Q: What does PBEsol give for hexagonal zirconium tantalum aluminum carbide (ZrTa2AlC2) (space group #194)?
A: The conventional cell volume (Z = 2) is 164.5 Å³ and the volume per atom is 13.70 Å³.